{"formula": "CaFe2O4-type BaDy2S4", "xc": "r2SCAN+rVV10", "highest phonon frequency [cm-1]": 336, "highest longitudinal phonon frequency at gamma [cm-1]": 336, "mean phonon frequency [cm-1]": 174, "Debye temperature of the mean phonon frequency [K]": 333, "widest phonon gap [cm-1]": 8, "zero point energy [meV/atom]": 32.3}
{"formula": "η-Nb3Fe3N", "xc": "DFT-r2SCAN", "highest phonon frequency [cm-1]": 568, "mean phonon frequency [cm-1]": 248, "Debye temperature of the mean phonon frequency [K]": 475, "widest phonon gap [cm-1]": 221, "zero point energy [meV/atom]": 46.1, "isochoric specific heat at 298 K [J/(g K)]": 0.331}
{"formula": "LaAg2Si2", "sg": "I4/mmm", "xc": "DFT-r2SCAN", "highest phonon frequency [cm-1]": 430, "mean phonon frequency [cm-1]": 168, "Debye temperature of the mean phonon frequency [K]": 323, "widest phonon gap [cm-1]": 116, "zero point energy [meV/atom]": 31.3, "isochoric specific heat at 298 K [J/(g K)]": 0.283}
{"formula": "BaSc(BO3)2", "sg": "R-3, rhombohedral", "xc": "DFT-r2SCAN", "remark": "has imaginary modes; may be too low, without LO-TO splitting", "highest phonon frequency [cm-1]": 1271}